First-principles data

r2SCAN+rVV10 run on C4H4IN3 (No. 64) finished: energy above hull = 257 meV/atom, cohesive energy = 4.67 eV/atom, density = 2.57 g/cm³, formation energy with spin-orbit coupling = 0.001 eV/atom
r2SCAN meta-GGA run on Ni5Ge (No. 65) finished: nearest neighbours (Ni–Ni) = 2.46 Å, nearest neighbours (Ni–Ge) = 2.48 Å
r2SCAN, harmonic run on AlB2-type ScB2 (P6/mmm) finished: top of the phonon spectrum by r2SCAN = 799 cm⁻¹, lowest phonon among the waves that double the cell (negative if imaginary) by r2SCAN = 259 cm⁻¹, ratio of the lowest phonon gap's upper edge to its lower (1 if there is no gap) by r2SCAN = 1, harmonic heat capacity per volume at 298 K by r2SCAN = 2.639 MJ/(m³·K)
r2SCAN meta-GGA run on Al2Ga3N4P (No. 8), +2% biaxial strain in the (010) plane, other dimensions held finished: lowest optical phonon at the zone centre (negative if imaginary) = 115.2 cm⁻¹
HSE06 hybrid DFT run on Ga4ZnAs4S (No. 160), arsenic monovacancy (VAs), site 3a at 0 0 0.95 (remark: further charges may be stable) finished: transition level above valence band (+3/+1) = 0.22 eV, transition level below conduction band (+3/+1) = 1.21 eV, transition level above valence band (+1/-1) = 0.82 eV, transition level below conduction band (+1/-1) = 0.60 eV
r2SCAN meta-GGA run on Au2IrLa5 (No. 55) finished: interband ε2 (0.5 eV) = 106, interband ε2 (0.75 eV) = 61, interband ε2 (1 eV) = 37, interband ε2 (1.25 eV) = 26, interband ε2 (1.5 eV) = 23, interband ε2 (2 eV) = 15
r2SCAN meta-GGA run on Cu4PtO5 (P2/m) finished: nearest neighbours (Cu–O) = 1.93 Å, nearest neighbours (Pt–O) = 2.01 Å
r2SCAN+rVV10 run on OsAgLiBr6 (No. 163) finished: distance to the next valence band of its spin = 0.34 eV